Simulation summary

Crystal & Symmetry & Theory & Result \\
\hline
BaSrMg10 & Pmmm & r²SCAN & cell volume 342.8 Å³; number of formula units Z 1 \\
Sr2AlBiO6 & Fm-3m & GGA-PBEsol & unit cell volume (Z = 4) 502.0 Å³ \\
ordered MgSiAs₀.₅P₁.₅ & C2 & r²SCAN & unit cell volume (16 atoms) 342.2 Å³ \\
Y₄Ni₁₀Ga₂₁ & C2/m & r²SCAN & cell volume 1058 Å³; number of formula units Z 2 \\
ordered Ge₀.₇₅Si₀.₂₅ & R3m & GFN1-xTB (tight binding) & volume of the unit cell (hexagonal axes) 284.9 Å³; number of atoms in the cell 12 \\
BaCoGa₆ & P4/mmm & r²SCAN & volume of the unit cell 152.8 Å³; number of formula units Z 1; volume per atom 19.09 Å³ \\
BaNi₃V₂O₈(OH)₂ & R-3m & r²SCAN & unit cell volume (hexagonal axes) 619.4 Å³; number of formula units Z 3 \\
HfGa₃ & Fmmm & MACE-MPA-0 (machine-learned potential) & conventional cell volume (16 atoms) 273.0 Å³ \\
Ti₃Al₅ & Pmmm & EAM (force field) & cell volume (8 atoms) 137.9 Å³ \\
HfSc2Au & P4/mmm & r²SCAN & unit cell volume 85.31 Å³; number of formula units Z 1; volume per atom 21.33 Å³ \\
C₁₈H₁₀Cl₂N₂ & P2₁/c & HSE06+D3 & cell volume (Z = 2) 673.4 Å³ \\
TiPdAgGa & F-43m & GGA-PBE & conventional cell volume 257.1 Å³; number of formula units Z 4 \\
Sc₃ZrSn & P2₁/m & r²SCAN & volume of the conventional unit cell 229.2 Å³; number of formula units Z 2; volume per atom 22.92 Å³ \\
Nb₃Ru & Fm-3m & OFR2 & unit cell volume (16 atoms) 261.7 Å³ \\
Ca₃CoNi₈ & R-3m & r²SCAN & conventional cell volume (hexagonal axes) 514.8 Å³; number of atoms in the cell 36 \\
Nb₃WCo₂ & P4/mmm & GGA-PBEsol & volume of the unit cell (Z = 1) 88.82 Å³ \\